First-principles data

| Formula | Symmetry | Functional | Result |
|---|---|---|---|
| Be2ScF7 | C2/c | PBE0 | unit-cell volume 669.2 Å³; number of formula units Z 4 |
| ErVO4 | I41/amd | r²SCAN, at 300 K with vibrations | unit-cell volume 312.7 Å³; number of atoms in the cell 24 |